First-principles data

crystal  space group  method  cell volume V (Z = 4) [Å³]  volume per atom [Å³]
Pb₂K₂O₃  No. 199  HSE06  618.8  22.10